Simulation summary

When NiTi$_2$V$_3$ (#166) is calculated with DFT-r2SCAN, the principal EFG component V$_{zz}$ at the Ti site is -2.44 ×10²¹ V/m², the asymmetry parameter of the electric field gradient at Ti is 0.00, the magnitude of the Ti quadrupole coupling constant is 14.6 MHz, the highest pure quadrupole resonance frequency of titanium is 3.13 MHz, the principal EFG component V$_{zz}$ at the V site is -3.46 ×10²¹ V/m² and the asymmetry parameter of the electric field gradient at V is 0.25.

We ran r2SCAN+U on Ca$_6$FeMn$_7$O$_{24}$Sr$_2$ (#38) and found that its principal EFG component V$_{zz}$ at the Sr site is 0.53 ×10²¹ V/m², its asymmetry parameter of the electric field gradient at Sr is 0.15, its magnitude of the Sr quadrupole coupling constant is 3.90 MHz, its highest pure quadrupole resonance frequency of strontium is 0.649 MHz, its principal EFG component V$_{zz}$ at the Fe site is 0.09 ×10²¹ V/m² and its asymmetry parameter of the electric field gradient at Fe is 0.28.

We ran DFT-r2SCAN on GaNiPdSr (#160) and found that its principal EFG component V$_{zz}$ at the Sr site is -9.19 ×10²¹ V/m², its asymmetry parameter of the electric field gradient at Sr is 0.00, its magnitude of the Sr quadrupole coupling constant is 67.8 MHz, its highest pure quadrupole resonance frequency of strontium is 11.3 MHz, its principal EFG component V$_{zz}$ at the Ni site is 2.71 ×10²¹ V/m² and its asymmetry parameter of the electric field gradient at Ni is 0.00.

When Sr2Pd5Ga3 (Ibam) is calculated with DFT-r2SCAN, the principal EFG component V$_{zz}$ at the Sr site is -2.05 ×10²¹ V/m², the asymmetry parameter of the electric field gradient at Sr is 0.41, the magnitude of the Sr quadrupole coupling constant is 15.1 MHz and the highest pure quadrupole resonance frequency of strontium is 2.48 MHz.

When Y12Fe6Sn (Im-3) is calculated with DFT-r2SCAN, the principal EFG component V$_{zz}$ at the Y site is -6.42 ×10²¹ V/m², the asymmetry parameter of the electric field gradient at Y is 0.27, the principal EFG component V$_{zz}$ at the Fe site is -5.10 ×10²¹ V/m², the asymmetry parameter of the electric field gradient at Fe is 0.25 and the principal EFG component V$_{zz}$ at the Sn site is 0.00 ×10²¹ V/m².

We ran r2SCAN+U+rVV10 on Cl$_4$MnNa (#15) and found that its principal EFG component V$_{zz}$ at the Na site is -0.58 ×10²¹ V/m², its asymmetry parameter of the electric field gradient at Na is 0.50, its magnitude of the Na quadrupole coupling constant is 1.45 MHz, its highest pure quadrupole resonance frequency of sodium is 0.754 MHz, its principal EFG component V$_{zz}$ at the Mn site is 1.32 ×10²¹ V/m² and its asymmetry parameter of the electric field gradient at Mn is 0.84.

We ran DFT-r2SCAN on C$_2$PY$_4$ (#63) and found that its principal EFG component V$_{zz}$ at the C site is 0.36 ×10²¹ V/m², its asymmetry parameter of the electric field gradient at C is 0.57, its principal EFG component V$_{zz}$ at the P site is -3.34 ×10²¹ V/m² and its asymmetry parameter of the electric field gradient at P is 0.52.

We ran DFT-r2SCAN on Ga$_2$MgPd$_4$Y (#166) and found that its principal EFG component V$_{zz}$ at the Y site is -5.01 ×10²¹ V/m², its asymmetry parameter of the electric field gradient at Y is 0.00, its principal EFG component V$_{zz}$ at the Mg site is -0.42 ×10²¹ V/m², its asymmetry parameter of the electric field gradient at Mg is 0.00, its magnitude of the Mg quadrupole coupling constant is 2.01 MHz and its highest pure quadrupole resonance frequency of magnesium is 0.604 MHz.